DFT results

formula & space group & method & result \\
\hline
Ge3C & P63mc & DFT-PBE & conventional cell volume (Z = 2) 142.6 Å³; volume per atom 17.83 Å³ \\
hexagonal ordered Sn0.5Ge0.5 & P63mc & MACE-MPA-0 (machine-learned potential) & conventional cell volume (4 atoms) 114.6 Å³ \\
elpasolite GaKCs2F6 & - & DFT-r2SCAN & conventional cell volume 723.7 Å³; number of formula units Z 4 \\
La3Ta2N6 & I4/mmm & DFT-r2SCAN & conventional cell volume (Z = 2) 334.2 Å³ \\
cubic AgSc3N & Pm-3m & DFT-r2SCAN & conventional cell volume 86.45 Å³; number of atoms in the cell 5; volume per atom 17.29 Å³ \\
tetragonal Al2ZnHf3 & P4/mmm & DFT-r2SCAN & conventional cell volume 109.7 Å³; number of atoms in the cell 6; volume per atom 18.28 Å³ \\
cubic GaIr2Ti & Fm-3m & DFT-PBEsol & conventional cell volume 227.0 Å³; number of atoms in the cell 16 \\
monoclinic NiCuSrF6 & C2 & r2SCAN+U & conventional cell volume 251.6 Å³; number of atoms in the cell 18 \\